Calculated properties

Y3Ag2In in P-3m1, No. 164; r2SCAN; formation energy from the elements -0.4 eV atom⁻¹
KV2O4(IO3)3 in Ima2, No. 46; MS2; formation energy from the elements -1.2 eV atom⁻¹
La12Fe6Zn in Immm, No. 71; r2SCAN; formation energy from the elements 0.1 eV atom⁻¹
VOCl in Pmmn; r²SCAN+rVV10; formation energy from the elements -2.3 eV atom⁻¹ [lab value: formation enthalpy = -138.4 kcal/mol (298 K)]
Sr2MgO2(SO4) in Pmma, No. 51; r2SCAN; formation energy from the elements -2.6 eV atom⁻¹
InAsF6 in R-3, No. 148; r2SCAN; formation energy from the elements -2.3 eV atom⁻¹
alpha-Ti2O3; MACE-MPA-0 (a learned potential that was trained on PBE), at its own relaxed structure and not DFT's; formation energy from the elements -2.8 eV atom⁻¹ [lab value: formation enthalpy = -367 kcal/mol (298 K)]
NbTiGe in I4/mmm, No. 139; HSE06; formation energy from the elements -0.6 eV atom⁻¹